Ag2GeTe2S (space group Cmc2_1); r2SCAN with spin–orbit coupling (remark: The undoped crystal's own electrons and holes change the coefficient by 10 μV/K or more up to 10¹⁸ per cm³ at 300 K, up to 10¹⁹ at 600 K and up to 10²⁰ at 900 K, and the second set's often at heavier doping and lower temperature too. Those values, of which some even have their sign reversed, hang on the gap, and on giving electrons and holes the same relaxation time. r2SCAN usually makes a gap too narrow. HSE06 gives these bands a gap of 0.62 eV); a-axis electrical conductivity per relaxation time σ/τ of the undoped material at 300 K: 0.019 ×10¹⁸ per Ω m s; a-axis electrical conductivity per relaxation time σ/τ of the undoped material at 600 K: 0.35 ×10¹⁸ per Ω m s; a-axis electrical conductivity per relaxation time σ/τ of the undoped material at 900 K: 1.3 ×10¹⁸ per Ω m s; conductivity-to-relaxation-time ratio (undoped, b direction, 300 K): 0.019 ×10¹⁸ per Ω m s; conductivity-to-relaxation-time ratio (undoped, b direction, 600 K): 0.32 ×10¹⁸ per Ω m s; conductivity-to-relaxation-time ratio (undoped, b direction, 900 K): 1.1 ×10¹⁸ per Ω m s
TaScBa2S6 (space group P2_1/c); HSE06 with spin–orbit coupling; σ/τ (undoped, best-conducting axis, 900 K): 0.0021 ×10¹⁸ per Ω m s; undoped σ/τ along the second-best conducting axis at 900 K: 0.0018 ×10¹⁸ per Ω m s; undoped σ/τ along the least conducting axis at 900 K: 0.0017 ×10¹⁸ per Ω m s
BaSb2 (space group P21/m); r2SCAN with spin–orbit coupling (remark: The undoped crystal's own electrons and holes change the coefficient by 10 μV/K or more up to 10²⁰ per cm³ at 300 K, up to 10²⁰ at 600 K and up to 10²⁰ at 900 K, and the second set's often at heavier doping and lower temperature too. Those values, of which some even have their sign reversed, hang on the overlap, and on giving electrons and holes the same relaxation time. r2SCAN can close a real gap. HSE06 gives these bands no gap); undoped σ/τ along the least conducting axis at 300 K: 5.3 ×10¹⁸ per Ω m s; undoped σ/τ along the least conducting axis at 600 K: 5.5 ×10¹⁸ per Ω m s; undoped σ/τ along the least conducting axis at 900 K: 7.1 ×10¹⁸ per Ω m s
Ge2Sb2Se5 (space group P-3m1); HSE06 with spin–orbit coupling; 300 K conductivity-to-relaxation-time ratio (undoped): 5.2 ×10¹⁸ per Ω m s; 600 K conductivity-to-relaxation-time ratio (undoped): 10 ×10¹⁸ per Ω m s; 900 K conductivity-to-relaxation-time ratio (undoped): 15 ×10¹⁸ per Ω m s
ordered Sr0.25Ca0.75Te (space group Cmmm); r2SCAN with spin–orbit coupling; a-axis electrical conductivity per relaxation time σ/τ of the undoped material at 900 K: 0.00024 ×10¹⁸ per Ω m s; conductivity-to-relaxation-time ratio (undoped, b direction, 900 K): 0.00024 ×10¹⁸ per Ω m s; undoped conductivity σ along lattice vector c divided by scattering time τ at 900 K: 0.00023 ×10¹⁸ per Ω m s
Ga3PTe3 (space group Cm); HSE06 with spin–orbit coupling; 300 K conductivity-to-relaxation-time ratio (undoped): 0.00073 ×10¹⁸ per Ω m s; 600 K conductivity-to-relaxation-time ratio (undoped): 0.094 ×10¹⁸ per Ω m s; 900 K conductivity-to-relaxation-time ratio (undoped): 0.68 ×10¹⁸ per Ω m s
SnAu4P10 (space group R3m); HSE06 with spin–orbit coupling; 300 K conductivity-to-relaxation-time ratio (undoped): 7.3 ×10¹⁸ per Ω m s; 600 K conductivity-to-relaxation-time ratio (undoped): 8.1 ×10¹⁸ per Ω m s; 900 K conductivity-to-relaxation-time ratio (undoped): 9.4 ×10¹⁸ per Ω m s
Ag2HgGeS4 (space group I-42m); r2SCAN with spin–orbit coupling (remark: The undoped crystal's own electrons and holes change the coefficient by 10 μV/K or more up to 10¹⁸ per cm³ at 600 K and up to 10¹⁹ at 900 K, and the second set's often at heavier doping and lower temperature too. Those values, of which some even have their sign reversed, hang on the gap, and on giving electrons and holes the same relaxation time. r2SCAN usually makes a gap too narrow. HSE06 gives these bands a gap of 1.22 eV); 300 K conductivity-to-relaxation-time ratio (undoped): 5.9e-05 ×10¹⁸ per Ω m s; 600 K conductivity-to-relaxation-time ratio (undoped): 0.034 ×10¹⁸ per Ω m s; 900 K conductivity-to-relaxation-time ratio (undoped): 0.36 ×10¹⁸ per Ω m s